- RhYLa$_{2}$O$_{6}$ in P2$_{1}$/m: r2SCAN conventional cell volume (20 atoms) 277.0 Å³
- Ir4Hg3Si in I4/mmm: r2SCAN conventional cell volume 257.1 Å³, number of atoms in the cell 16
- In$_{2}$ZnSiP$_{4}$ in I$\bar{4}$2m: r2SCAN unit cell volume (Z = 2) 354.9 Å³
- AlGa$_{2}$As$_{3}$ in P3m1: PBE cell volume V 142.2 Å³, number of atoms in the cell 6, volume per atom 23.69 Å³
- Na2LiN9 in C2/m: PET-OMat-S (machine-learned potential) unit cell volume (Z = 2) 329.9 Å³
- ordered Al$_{0.5}$In$_{0.5}$Se in I4/mcm: PBEsol volume of the conventional unit cell 381.3 Å³, number of atoms in the cell 16
- V$_{3}$Li$_{5}$O$_{8}$ in C2/m: r²SCAN+U conventional cell volume (Z = 2) 273.3 Å³, volume per atom 8.540 Å³
- ZrMoN2 in P-3m1: LDA cell volume (4 atoms) 42.59 Å³
- Cu$_{2}$CaGeS$_{4}$ in I$\bar{4}$2m: rSCAN unit cell volume 326.4 Å³, number of formula units Z 2
- ordered InAs$_{0.75}$Sb$_{0.25}$ in R3m: PBEsol unit cell volume (hexagonal axes) 714.1 Å³, number of atoms in the cell 24
- CuTlF$_{3}$ in Pm$\bar{3}$m: PBEsol (remark: doubtful) volume of the unit cell 67.37 Å³, number of formula units Z 1
- Zr2Sn2S7Se in P3m1: PET-OMAD-S+D3(BJ) (machine-learned potential) unit cell volume 253.4 Å³, number of formula units Z 1
- hexagonal VSi$_{2}$: r2SCAN cell volume V 112.4 Å³, number of atoms in the cell 9
- MnYTe$_{3}$ in P2$_{1}$/m: r²SCAN+rVV10 unit cell volume 276.6 Å³, number of atoms in the cell 10, volume per atom 27.66 Å³
- Sr4PbS5 in I4/m: LDA volume of the conventional unit cell 513.9 Å³, number of formula units Z 2
- B3P2N in Cmcm: rev-vdW-DF2 volume of the unit cell 317.9 Å³, number of formula units Z 4
- TaCoRuCu in Pmmm: r2SCAN conventional cell volume 53.08 Å³, number of formula units Z 1, volume per atom 13.27 Å³
- NbSiCSn in Pmn2$_{1}$: PBEsol volume of the unit cell 123.3 Å³, number of atoms in the cell 8, volume per atom 15.41 Å³
- Hg$_{5}$Zn$_{3}$Se$_{4}$Te$_{4}$ in Cm: PET-OMAD-S+D3(BJ) (machine-learned potential) unit-cell volume 889.0 Å³, number of atoms in the cell 32
- Li$_{4}$RbBr$_{5}$ in P2$_{1}$: r²SCAN+rVV10 unit cell volume 558.0 Å³, number of formula units Z 2
- NiAs-type ZrTe in P63/mmc: PBE volume of the unit cell 96.49 Å³, number of atoms in the cell 4
- hcp Al in P6$_{3}$/mmc: PET-MAD-S 1.6 (machine-learned potential) unit-cell volume 32.02 Å³, number of atoms in the cell 2
- MgTaNi2 in P4/mmm: r²SCAN+rVV10 cell volume V 58.60 Å³, number of atoms in the cell 4
- AuScGe in P6$_{3}$mc: r2SCAN volume of the unit cell 111.9 Å³, number of formula units Z 2